crystal, symmetry, functional, result
IrAl2, P-62m, GGA-PBEsol, unit cell volume (Z = 3) 129.6 Å³
Mg3CdZn4O8, Pm, GGA-PBE, unit cell volume 205.4 Å³; number of formula units Z 1
ordered Sn0.125Si0.875C, Cm, GGA-PBEsol, unit cell volume 352.4 Å³; number of atoms in the cell 32
Rb3AgAu3, Imm2, r²SCAN+rVV10, unit cell volume (Z = 2) 461.0 Å³
Co5Ni3Pd2, Amm2, GGA-PBEsol, unit cell volume (20 atoms) 227.4 Å³
Li2Fe2(SO4)2F3, P1, r²SCAN+U, unit cell volume (17 atoms) 212.0 Å³
AlBSb2, C2/m, LDA, unit cell volume (Z = 4) 333.0 Å³
Ca2CoO3F, Cmme, PBE+U, unit cell volume 353.4 Å³; number of atoms in the cell 28
Ti4Nb9, I4/m, r²SCAN, unit cell volume (26 atoms) 460.7 Å³; volume per atom 17.72 Å³
Ca5MgTeS5, Cm, r²SCAN, unit cell volume 570.4 Å³; number of atoms in the cell 24; volume per atom 23.77 Å³
MgBe2Se3, Cmc2_1, r²SCAN, unit cell volume (24 atoms) 476.6 Å³
C5H5BO4, P2_1/c, r²SCAN+rVV10, unit cell volume (60 atoms) 559.2 Å³